At the r²SCAN+SOC level, TiCu2F8 in P-3m1 (remark: another spin order may be lower) shows a net moment of 1.99 μB/formula unit.

At the r²SCAN level, SmAl2C2 in P6_3/mmc (remark: 4f moments left out) shows a net moment of 0.00 μB/formula unit.

According to r²SCAN, Rb3ScP2 in Ibam has a net moment of 0.00 μB/formula unit.

At the GGA-PBE level, Ga4BiSb3 in I-42m shows a net moment of 0.00 μB/formula unit.

At the WC level, MnFeZn4 in P4/mmm shows a net moment of 4.76 μB/formula unit.

At the HSE level, Ra2MgCl6 in Fm-3m shows a net moment of 0.00 μB/formula unit.

According to GGA-PBE, zirconium(IV) nitride (Zr3N4) in P6_3 has a net moment of 0.00 μB/formula unit.

According to r²SCAN, Lu3Mg2CrS8 in R-3m has a net moment of 0.00 μB/formula unit.

According to r²SCAN, NpNi4Pt in F-43m (remark: the magnetic order is undecided) has a net moment of 1.36 μB/formula unit.

According to GGA-PBE, AgRuF8 in Fd-3m has a net moment of 1.0 μB/formula unit.

At the WC level, A15 vanadium-gallium (remark: doubtful; other calculations of this phase find no net moment) shows a net moment of 0.93 μB/formula unit.

According to r²SCAN, Co5NiPt2 in P4/mmm has a net moment of 11.38 μB/formula unit.

At the r²SCAN level, Sc2IrGe2 in C2/m shows a net moment of 0.00 μB/formula unit.

According to r²SCAN, CdMnV2O6 in Pc has a net moment of 0.00 μB/formula unit.

At the r²SCAN+rVV10 level, KTeSe in C2/c shows a net moment of 0.00 μB/formula unit.

At the r²SCAN level, YFeB4 in Pbam (remark: the magnetic order is undecided) shows a net moment of 0.00 μB/formula unit.

According to r²SCAN+D4, (C4H8O2)(I2) in C2/m has a net moment of 0.00 μB/formula unit.

According to AM05, Mn4Zn3GaPb4 in Amm2 (remark: not the ground state) has a net moment of 13.26 μB/formula unit.

According to r²SCAN+rVV10, Ca3MgTe4 in R-3m has a net moment of 0.00 μB/formula unit.